Calculated properties

the (20-1) Bi5Cu4S10 surface [C2/m] (S-terminated, with Bi beneath) was studied in r2SCAN, where its surface energy equals 0.23 J/m².